## Y5O4(SeO3)2Br3 (C2/m)
DFT-r2SCAN results
unit cell volume (40 atoms): 670.8 Å³